Formula, Symmetry, Method, Result
Zr2In, C2/m, r2SCAN, unscreened Drude plasma frequency ħω_p 3.10 eV; smallest principal Drude plasma energy ħω_p 2.08 eV; lowest volume plasmon energy Ep 14.54 eV; solar absorptance αs (opaque) 43 %; visible light transmittance of a 10 nm film 19 %; spectral width of the indefinite-permittivity range 0.00 eV
Ir2PdGa3, P4/mmm, r2SCAN, unscreened Drude plasma frequency ħω_p 5.96 eV; smallest principal Drude plasma energy ħω_p 5.57 eV; lowest volume plasmon energy Ep 19.81 eV; localized surface plasmon resonance quality factor −ε1/ε2 at 633 nm 0.21; solar absorptance αs (opaque) 43 %; visible light transmittance of a 10 nm film 34 %
Hf2AuZn16, R3m, r2SCAN, unscreened Drude plasma frequency ħω_p 4.04 eV; smallest principal Drude plasma energy ħω_p 3.98 eV; lowest volume plasmon energy Ep 13.22 eV; solar absorptance αs (opaque) 40 %; visible light transmittance of a 10 nm film 17 %; spectral width of the indefinite-permittivity range 0.00 eV
NaCl-type RhH, -, r2SCAN, "unscreened Drude plasma frequency ħω_p 7.19 eV; lowest volume plasmon energy Ep 16.87 eV; localized surface plasmon resonance quality factor −ε1/ε2 at 633 nm 0.65; solar absorptance αs (opaque) 30 %; visible light transmittance of a 10 nm film 28 %; mean ε2 over 800–2500 nm (interband only, no Drude term) 29"